First-principles data

SrV(PO4)2 (P-1) | r²SCAN+U | energy above hull: 116 meV/atom | density: 3.38 g/cm³
h-YMnO3 (P63cm), T/K = 600 | r²SCAN+U | frequency below which heat is carried (50%): 66 cm-1 | frequency below which heat is carried (90%): 178 cm-1
AlV3O6F2 (Pmma) | r²SCAN+U | bulk modulus: 160 GPa
VO2(R), (100)-oriented surface, outermost layer O, subsurface V | DFT-r2SCAN | outer atoms move out from slab middle (O): 0.06 Å
SnVGe2 (Pmc21) | PBEsol+DMFT | largest lasting moment of a d shell in the paramagnet: 0.495 μB | largest instantaneous moment of a d shell: 1.956 μB | mass enhancement of the quasiparticles: 1.391
C11H10ClN3O (P-1) | r²SCAN+rVV10 | energy above hull: 303 meV/atom | cohesive energy: 4.94 eV/atom | density: 1.54 g/cm³
SnO (Cmce), (001)-oriented surface, outermost layer Sn, subsurface O | r²SCAN+rVV10 | outer atoms move out from slab middle (Sn): 0.00 Å
Sr2N2S (C2/c) | r²SCAN shifted to the HSE06 gap | calculated onset above band gap: 0.17 eV | onset of direct absorption at 10 per μm: 2.07 eV | efficiency of an ideal solar cell 0.5 μm thick by direct absorption: 23.1 %
FePd3Au2 (Cmmm) | DFT-r2SCAN | resistivity times mean free path along worst axis: 15.0 ×10⁻¹⁶ Ω m² | spin polarisation of current: 59 %
Ba2Ca3Au2 (C2/m) | DFT-r2SCAN | energy above hull: 36 meV/atom | cohesive energy: 2.96 eV/atom | density: 5.06 g/cm³ | formation energy with spin-orbit coupling: -0.515 eV/atom
Cu3CrSe4 (I-42m) | DFT-r2SCAN | magnetisation: 0.072 T | spin polarisation at Fermi level: 73 %
RhSb contact on ZnO(0001) | r²SCAN with HSE06 band edges (remark: this method failed its lab check) | electron barrier: -0.19 eV | hole barrier: 2.69 eV
LaYbO3 (Pnma), T/K = 300 | DFT-r2SCAN | median free path (heat carriers): 43 nm | median speed (heat carriers): 2.6 km/s | median lifetime (heat carriers): 14 ps
NaLi3V4O12 (C2) | DFT-r2SCAN | distance to the next valence band: 0.10 eV
Zn2SiGeN4 (Pc) | vdW-DF3-opt1 | hole mass (harmonic mean over directions): 1.075 m_e
PbZn3SSe3 (Pmm2), using the PbCd3SSe3 cell parameters | DFT-r2SCAN | mean distance to the nearest neighbour: 2.601 Å | mean distance from the Zn site to its 4 nearest neighbours: 2.609 Å